Calculated properties

Within DFT (LDA), Sn2VMoSe8 (#10) is found to have a unit cell volume (Z = 1) of 267.3 Å³ and a volume per atom of 22.28 Å³.